Crystal; Symmetry; Case; Method; Photodiode electron mobility μn [cm² V⁻¹ s⁻¹]; μh (photodiode) [cm² V⁻¹ s⁻¹]
Sc₂TeO₆; P321; wavelength: 248, thickness: 2000, diameter: 50, bias: 3, gap: HSE06, bands: semilocal; AMSET (on r²SCAN's bands); 40.5; 2.8
MgSi₁₆O₃₂; P2/m; -; AMSET (on r²SCAN's bands); 15.7; 0.2